Calculated properties

Re2O7 (P212121) by optB86b-vdW -> volume of the unit cell (Z = 8) 1040 Å³, volume per atom 14.44 Å³
orthorhombic SrAs (Immm) by r²SCAN -> conventional cell volume (Z = 4) 262.7 Å³
high-temperature monoclinic chromic iodide by r2SCAN+rVV10 -> volume of the conventional unit cell 548.2 Å³, number of formula units Z 4
tetragonal Ni4CuCo3 (P4/mmm) by SevenNet-0 (machine-learned potential) -> volume of the unit cell 89.34 Å³, number of atoms in the cell 8
tetragonal Sn2InAu (P4mm) by HISS+SOC (remark: doubtful: it relaxed to a cell whose proportions differ from the given one's by over 8%) -> cell volume 94.67 Å³, number of atoms in the cell 4, volume per atom 23.67 Å³
orthorhombic AgLa (Cmcm) by r²SCAN -> unit cell volume 229.9 Å³, number of atoms in the cell 8
tetragonal ordered Ta3ZnAl0.5In1.5 (I4mm) by r²SCAN -> unit cell volume (24 atoms) 423.8 Å³, volume per atom 17.66 Å³
rhombohedral Sn5Te6 (R-3m) by vdW-DF-cx -> unit cell volume (hexagonal axes) 1032 Å³, number of formula units Z 3